DFT results

| crystal | symmetry | system | functional | remark | result |
|---|---|---|---|---|---|
| Cu2SSe2Sn | Cmc21 | holes | r²SCAN with spin–orbit coupling | The undoped crystal's own electrons and holes change the coefficient by 10 μV/K or more up to 10¹⁹ per cm³ at 300 K, up to 10²⁰ at 600 K and up to 10²⁰ at 900 K, and the second set's often at heavier doping and lower temperature too. Those values, of which some even have their sign reversed, hang on the gap, and on giving electrons and holes the same relaxation time. r2SCAN usually makes a gap too narrow. HSE06 gives these bands a gap of 0.43 eV | Seebeck coefficient at 300 K and a carrier concentration of 1e+18 cm⁻³ -67 uV/K; Seebeck coefficient at 300 K and a carrier concentration of 1e+19 cm⁻³ 79 uV/K; Seebeck coefficient at 300 K and a carrier concentration of 1e+20 cm⁻³ 171 uV/K; Seebeck coefficient at 300 K and a carrier concentration of 1e+21 cm⁻³ 77 uV/K |
| MnSb | Pmma | recoil-free γ-ray resonance absorption by antimony-121 | DFT-r2SCAN | - | average isomer shift relative to InSb -0.95 mm/s |
| Ca3In4Sn | Cmcm | (114) face | r²SCAN+rVV10 | - | surface energy σ 0.74 J m⁻² |
| AlIn3Y12 | P4/mmm | - | DFT-r2SCAN | metallic, and in good metals electrons carry most of the heat | ratio of bulk modulus to shear modulus 1.56; longitudinal acoustic velocity 4.17 km s⁻¹; transverse elastic wave velocity vt 2.45 km s⁻¹; average sound velocity 2.72 km s⁻¹; θD 265 K; minimum lattice contribution to the thermal conductivity 0.54 W/mK |